LiInSi2O6 (#15) was studied in r²SCAN, where its Cv (T = 50 K) equals 18 J/(mol K), its Cv (T = 100 K) equals 58 J/(mol K), its Cv (T = 200 K) equals 124 J/(mol K), its Cv (T = 298 K) equals 165 J/(mol K), its Cv (T = 600 K) equals 218 J/(mol K) and its Cv (T = 1000 K) equals 237 J/(mol K).
Within r2SCAN+rVV10, CsLiCl2 (#15) is found to have a Cv (T = 50 K) of 43.2 J/(mol K), a Cv (T = 100 K) of 66.0 J/(mol K), a Cv (T = 200 K) of 85.2 J/(mol K), a Cv (T = 298 K) of 92.0 J/(mol K), a Cv (T = 600 K) of 97.6 J/(mol K) and a Cv (T = 1000 K) of 98.8 J/(mol K).
Within r2SCAN+U, Gd3MoO7 (#19) is found to have a Cv (T = 50 K) of 42 J/(mol K), a Cv (T = 100 K) of 102 J/(mol K), a Cv (T = 200 K) of 182 J/(mol K), a Cv (T = 298 K) of 220 J/(mol K), a Cv (T = 600 K) of 257 J/(mol K) and a Cv (T = 1000 K) of 268 J/(mol K).
Within r²SCAN, SrSbF5 (#14) is found to have a Cv (T = 50 K) of 46.2 J/(mol K), a Cv (T = 100 K) of 91.0 J/(mol K), a Cv (T = 200 K) of 135.8 J/(mol K), a Cv (T = 298 K) of 154.0 J/(mol K), a Cv (T = 600 K) of 168.7 J/(mol K) and a Cv (T = 1000 K) of 172.2 J/(mol K).
Ni4Au (C2/m) (on the lattice of Pt4Au) was studied in PBEsol+DMFT, where its electronic specific heat coefficient equals 140.05 mJ/(mol K²).
Y3Cu3Al8 (#71) was studied in r²SCAN, where its energy above the hull (EAH) equals 62 meV atom⁻¹, its cohesive energy (E_coh) equals 4.21 eV per atom, its N(EF) equals 0.38 per eV per atom, its Sommerfeld constant without mass enhancement equals 12.5 mJ/(mol K²) and its ρ equals 4.42 g/cm^3.
Cu3Al (I4/mmm) was studied in r²SCAN, where its energy above the hull (EAH) equals 2 meV atom⁻¹, its cohesive energy (E_coh) equals 4.01 eV per atom, its N(EF) equals 0.30 per eV per atom, its Sommerfeld constant without mass enhancement equals 2.84 mJ/(mol K²) and its ρ equals 7.50 g/cm^3.
AgH3C5O3S (#2) was studied in r²SCAN, where its vibrational entropy at 50 K equals 29 J/(mol K), its vibrational entropy at 100 K equals 65 J/(mol K), its vibrational entropy at 200 K equals 127 J/(mol K), its vibrational entropy at 298 K equals 181 J/(mol K), its vibrational entropy at 600 K equals 313 J/(mol K) and its vibrational entropy at 1000 K equals 442 J/(mol K).